Calculated properties

Q: What does r2SCAN+rVV10 with independent particles and HSE06's gap, at 589 nm give for CuBiP2Se6 in #148 (gap: HSE06, wavelength: 589, thickness: 500)?
A: The refractive index n at 589 nm (below the direct band gap) is 3.563 and the birefringence at 589 nm (if below the direct band gap) is 0.697.